Calculated properties

PdAs2O6 (P-31m)
functional: HSE06+D3
unit cell volume (Z = 1): 92.52 Å³

Pb₂HgBr₄ (C2/m)
functional: DFT-PBEsol
unit cell volume: 513.2 Å³
number of formula units Z: 2

MnGe (P213)
functional: PET-OMat-S (machine-learned potential)
volume of the conventional unit cell: 109.2 Å³
number of formula units Z: 4

GaFeMnTi (F4̄3m)
functional: DFT-r2SCAN
conventional cell volume (16 atoms): 219.0 Å³

Al₅Co₂Ti (P2/m)
functional: DFT-HSE06
conventional cell volume (8 atoms): 109.5 Å³
volume per atom: 13.68 Å³

In₃Tm₅ (P6₃/mcm)
functional: DFT-r2SCAN
volume of the conventional unit cell (16 atoms): 441.0 Å³

Sn₅S₂Se₃ (R3̄m)
functional: CHGNet 0.3.0 (machine-learned potential)
cell volume (hexagonal axes): 799.7 Å³
number of formula units Z: 3
volume per atom: 26.66 Å³

PtPr₂O₄ (I4/mmm)
functional: DFT-r2SCAN
volume of the unit cell (Z = 2): 204.7 Å³

Hf₃C₂O (P3̄m1)
functional: DFT (LDA)
conventional cell volume: 70.86 Å³
number of formula units Z: 1
volume per atom: 11.81 Å³

cubic pyrochlore Re₂Cd₂O₇
functional: r²SCAN+rVV10
unit cell volume (88 atoms): 1061 Å³

GaNiW₄S₈ (F4̄3m)
functional: MACE-MPA-0 (machine-learned potential)
unit cell volume: 973.9 Å³
number of formula units Z: 4
volume per atom: 17.39 Å³

PbSi₃Ge₄ (R3m)
functional: DFT-HSE06
conventional cell volume (hexagonal axes, Z = 3): 566.8 Å³

Cd3Mg2Te5 (R3m)
functional: WC
cell volume (hexagonal axes): 1026 Å³
number of formula units Z: 3

Mg₇Er₄Ge₆ (C2/m)
functional: DFT-r2SCAN
unit cell volume (Z = 2): 723.2 Å³
volume per atom: 21.27 Å³

AlNiON (P4/nmm)
functional: DFT-r2SCAN
unit cell volume (8 atoms): 81.44 Å³
volume per atom: 10.18 Å³

Al₃Ga₂P₅ (Cm)
functional: PET-OMAD-S (machine-learned potential)
unit cell volume: 406.5 Å³
number of formula units Z: 2